Calculated properties

At the r2SCAN meta-GGA level, La₁₂Co₆Cu (Im3̄) shows a field gradient Vzz (La) of -9.29 ×10²¹ V/m², a field gradient's asymmetry (La) of 0.29, a quadrupole coupling size (La) of 46.3 MHz, a highest NQR line (La) of 9.83 MHz, a field gradient Vzz (Co) of -3.27 ×10²¹ V/m² and a field gradient's asymmetry (Co) of 0.23.